| Compound | Symmetry | Method | Result |
|---|---|---|---|
| monoclinic Cd₃Se₂Te | C2 | DFT (PBEsol) | cell volume 321.3 Å³; number of atoms in the cell 12 |
| monoclinic Ba₃SeO₆ | C2/m | r2SCAN+rVV10 | cell volume (20 atoms) 312.8 Å³ |
| triclinic RbBiMn₂Cl₈ | P1̄ | r2SCAN+U+rVV10 | cell volume (Z = 1) 339.4 Å³ |
| CoPdSi2 | P21/m | DFT (PBE) | cell volume 106.8 Å³; number of formula units Z 2 |
| rhombohedral FeSbO₃ | R3̄ | r2SCAN+U | cell volume (hexagonal axes, Z = 6) 479.4 Å³ |
| HgBeO2 | P21 | r2SCAN+rVV10 | cell volume 387.2 Å³; number of atoms in the cell 32 |
| cubic CsCaCl₃ | - | DFT (PBEsol) | cell volume 153.1 Å³; number of formula units Z 1 |
| C16H14O4 | P-1 | r2SCAN+rVV10 | cell volume (68 atoms) 576.0 Å³ |
| 2H-NbSe₂ | - | GFN1-xTB (tight binding) | cell volume 106.6 Å³; number of formula units Z 2 |
| orthorhombic In₅Ga₃As₈ | Pmm2 | SevenNet-l3i5 (machine-learned potential) | cell volume 438.9 Å³; number of atoms in the cell 16; volume per atom 27.43 Å³ |
| monoclinic Na₂AgFeCl₆ | P2₁/c | r2SCAN+U+rVV10 | cell volume (Z = 2) 433.2 Å³ |
| PtO | P42/mmc | DFT (PBE) | cell volume 52.96 Å³; number of formula units Z 2 |
| hexagonal BaMgCu₄ | P6/mmm | DFT (PBE) | cell volume (Z = 1) 120.1 Å³ |
| Cu6MgGe | P4/mmm | PET-OMat-S (machine-learned potential) | cell volume (Z = 1) 104.0 Å³ |
| AgAuSrO2 | C2/c | DFT (r2SCAN) | cell volume (20 atoms) 353.4 Å³; volume per atom 17.67 Å³ |
| monoclinic LiBa₄Pu₃O₁₂ | C2/m | DFT (r2SCAN) | cell volume 645.2 Å³; number of atoms in the cell 40; volume per atom 16.13 Å³ |
| BiSbO4 | Cmc21 | DFT (PBEsol) | cell volume 319.9 Å³; number of formula units Z 4 |
| trigonal WMo₃Fe₈ | P3m1 | DFT (r2SCAN) | cell volume 156.0 Å³; number of formula units Z 1 |
| tetragonal Zn₂In₂Se₃S | P4/mmm | r2SCAN+rVV10 | cell volume 167.2 Å³; number of formula units Z 1 |
| L12 Pt₃Ni | - | DFT (PBE) | cell volume (4 atoms) 58.34 Å³ |
| Cs4PbSe3 | Cm | DFT (PBE) | cell volume 790.7 Å³; number of formula units Z 2 |
| tetragonal Ni₂AuSn | P4/mmm | DFT (PBE) | cell volume 59.83 Å³; number of formula units Z 1 |
| rhombohedral KN₃ | R3̄m | SevenNet-l3i5 (machine-learned potential) | cell volume (hexagonal axes) 257.3 Å³; number of atoms in the cell 12; volume per atom 21.45 Å³ |
| LaYGeSe | R3m | DFT (r2SCAN) | cell volume (hexagonal axes, 12 atoms) 331.1 Å³; volume per atom 27.59 Å³ |